Calculated properties

crystal, space group, case, functional, remark, result
Sr2Pd4Sn3Bi, "P-4m2, no. 115", -, r2SCAN, -, hyperbolic spectral bandwidth Δ(ħω) 0.00 eV; average interband contribution to Im(ε) in the 800–2500 nm range 37
ZnCN2, "I-42d, no. 122", "neutral Va_C defect, C-rich chemical potentials", r2SCAN, -, defect formation enthalpy ΔHf 3.24 eV
SrZn2Ge2(103), "I4/mmm, no. 139", "Zn-terminated, with Ge beneath", r2SCAN, -, out-of-plane displacement of outer zinc atoms (positive away from the slab centre) -0.34 Å
HgO2, "Pa-3, no. 205", -, BEEF-vdW, -, frequency of the lowest Γ-point optical mode (negative values denote imaginary frequencies) 41.65 1/cm
LaMoN2, "P4/mmm, no. 123", -, PBEsol, -, frequency of the lowest Γ-point optical mode (negative values denote imaginary frequencies) 157.3 1/cm
SbSAt, "P21/m, no. 11", -, PBEsol, doubtful, mean electronic dielectric constant ε∞ 11.02; orientationally averaged refractive index in the long-wavelength limit 3.320
Cr5GeB2, I4/mcm, -, PBEsol, -, K0 260 GPa
ScHfRhGa, "P4mm, no. 99", -, r2SCAN, -, electric field gradient (EFG) Vzz at scandium nuclei -1.00 ×10²¹ V/m²; scandium electric field gradient (EFG) asymmetry parameter 0.00; absolute value of eQV_zz/h at the scandium nucleus 5.31 MHz; highest ν_NQR(Sc) 1.14 MHz; electric field gradient (EFG) Vzz at hafnium nuclei 4.08 ×10²¹ V/m²; hafnium electric field gradient (EFG) asymmetry parameter 0.00
CaPtCu, "Imma, no. 74", -, r2SCAN, -, Re εr at 633 nm wavelength -6.0; ε″(633 nm) 16
Ca3HgO, "Pm-3m, no. 221", with the lattice vectors of Ca3ZnO, r2SCAN, -, K0 58 GPa
CsErSiS4, "P212121, no. 19", -, r2SCAN, signs depend on the cell's orientation, NLO coefficient d14 -0.70 pm/V
bixbyite In2O3, "Ia-3, no. 206", Mo_In-Si_In complex, HSE06, -, total magnetization for charge state q = +4 0 μ_B; total magnetization for charge state q = +3 1 μ_B; total magnetization for charge state q = +2 2 μ_B
B2O3, Cc, -, r2SCAN+rVV10, -, net spin moment 0.00 μB per atom
Sr2ZnSbP, "P21/m, no. 11", Va_Zn defect, r2SCAN+rVV10 with HSE06 band edges, further charges may be stable, transition level ε(2+/0) measured from the VBM 0.01 eV; transition level ε(2+/0) measured down from the CBM 0.99 eV; transition level ε(0/−) measured from the VBM 0.27 eV; transition level ε(0/−) measured down from the CBM 0.73 eV; transition level ε(−/2−) measured from the VBM 0.46 eV; transition level ε(−/2−) measured down from the CBM 0.54 eV
Ba2BN2F, "Pnma, no. 62", -, r2SCAN with HSE06 band edges, only lower bounds, n-type doping limit below the CBM -0.22 eV
CoPt3Pd4, "C2/m, no. 12", -, PBEsol+DMFT, -, largest screened d-shell local moment in the paramagnetic phase 1.885 μ_B; max. d-shell μ_inst 2.013 μ_B